Simulation summary

Calculations on Ti4ON3 in Pm-3m with DFT (r2SCAN) yield a root-mean-square displacement of Ti along one axis at 0 K of 0.042 Å, a root-mean-square displacement of O along one axis at 0 K of 0.052 Å and a root-mean-square displacement of N along one axis at 0 K of 0.050 Å.
Calculations on BaAgScS3 in P21/m, #11 with DFT (r2SCAN) yield a root-mean-square displacement of Ag along one axis at 0 K of 0.049 Å, a root-mean-square displacement of Ba along one axis at 0 K of 0.041 Å, a root-mean-square displacement of Sc along one axis at 0 K of 0.048 Å and a root-mean-square displacement of S along one axis at 0 K of 0.053 Å.
With DFT (r2SCAN), we obtain for Ti5CuSb3 in P63/mcm, #193 a root-mean-square displacement of Ti along one axis at 0 K of 0.043 Å, a root-mean-square displacement of Cu along one axis at 0 K of 0.046 Å and a root-mean-square displacement of Sb along one axis at 0 K of 0.034 Å.
Calculations on LiPrSn in P63mc, #186 with DFT (r2SCAN) yield a root-mean-square displacement of Li along one axis at 0 K of 0.096 Å, a root-mean-square displacement of Pr along one axis at 0 K of 0.039 Å and a root-mean-square displacement of Sn along one axis at 0 K of 0.040 Å.
Calculations on C16H12N2O2 in P-1, #2 with r²SCAN+rVV10 yield a root-mean-square displacement of C along one axis at 0 K of 0.067 Å, a root-mean-square displacement of H along one axis at 0 K of 0.138 Å, a root-mean-square displacement of O along one axis at 0 K of 0.077 Å and a root-mean-square displacement of N along one axis at 0 K of 0.061 Å.
Calculations on Sr2TiIrO6 in C2/m, #12 with DFT (r2SCAN) yield a root-mean-square displacement of Sr along one axis at 0 K of 0.041 Å, a root-mean-square displacement of Ti along one axis at 0 K of 0.038 Å, a root-mean-square displacement of Ir along one axis at 0 K of 0.024 Å and a root-mean-square displacement of O along one axis at 0 K of 0.059 Å.
With r²SCAN+rVV10, we obtain for Ba3Sr3Bi2N2 in P63/mmc, #194 a root-mean-square displacement of Ba along one axis at 0 K of 0.041 Å, a root-mean-square displacement of Sr along one axis at 0 K of 0.050 Å, a root-mean-square displacement of Bi along one axis at 0 K of 0.038 Å and a root-mean-square displacement of N along one axis at 0 K of 0.065 Å.
With DFT (r2SCAN), we obtain for La3CuSnS7 in P63, #173 a root-mean-square displacement of La along one axis at 0 K of 0.037 Å, a root-mean-square displacement of Cu along one axis at 0 K of 0.051 Å, a root-mean-square displacement of Sn along one axis at 0 K of 0.038 Å and a root-mean-square displacement of S along one axis at 0 K of 0.053 Å.
Calculations on NaCrF6 in Pnma with r²SCAN+U yield a root-mean-square displacement of Na along one axis at 0 K of 0.070 Å, a root-mean-square displacement of Cr along one axis at 0 K of 0.047 Å and a root-mean-square displacement of F along one axis at 0 K of 0.075 Å.
Calculations on DySCl in P21/c with DFT (r2SCAN) yield a root-mean-square displacement of Dy along one axis at 0 K of 0.034 Å, a root-mean-square displacement of S along one axis at 0 K of 0.050 Å and a root-mean-square displacement of Cl along one axis at 0 K of 0.060 Å.
Calculations on Sc8Te in P-62m, #189 with DFT (r2SCAN) yield a root-mean-square displacement of Sc along one axis at 0 K of 0.050 Å and a root-mean-square displacement of Te along one axis at 0 K of 0.038 Å.
With DFT (r2SCAN), we obtain for KPr(SO4)2 in P-1, #2 a root-mean-square displacement of K along one axis at 0 K of 0.060 Å, a root-mean-square displacement of Pr along one axis at 0 K of 0.035 Å, a root-mean-square displacement of S along one axis at 0 K of 0.042 Å and a root-mean-square displacement of O along one axis at 0 K of 0.062 Å.
With DFT (r2SCAN), we obtain for scheelite-type potassium perrhenate a root-mean-square displacement of K along one axis at 0 K of 0.062 Å, a root-mean-square displacement of Re along one axis at 0 K of 0.038 Å and a root-mean-square displacement of O along one axis at 0 K of 0.069 Å.
Calculations on RbZn2(HPO4)(PO4) in P-1, #2 with DFT (r2SCAN) yield a root-mean-square displacement of Rb along one axis at 0 K of 0.054 Å, a root-mean-square displacement of Zn along one axis at 0 K of 0.046 Å, a root-mean-square displacement of H along one axis at 0 K of 0.127 Å, a root-mean-square displacement of P along one axis at 0 K of 0.045 Å and a root-mean-square displacement of O along one axis at 0 K of 0.067 Å.
Calculations on Sc4TiN4 in I4/m with DFT (r2SCAN) yield a root-mean-square displacement of Sc along one axis at 0 K of 0.038 Å, a root-mean-square displacement of Ti along one axis at 0 K of 0.040 Å and a root-mean-square displacement of N along one axis at 0 K of 0.052 Å.
With DFT (r2SCAN), we obtain for SrPd3O4 in Pm-3n, #223 a root-mean-square displacement of Sr along one axis at 0 K of 0.036 Å, a root-mean-square displacement of Pd along one axis at 0 K of 0.032 Å and a root-mean-square displacement of O along one axis at 0 K of 0.052 Å.